ordered Mg0.2Cd0.6Hg0.2O in P1 | r²SCAN | average bond length from Hg to its 4 closest atoms 2.270 Å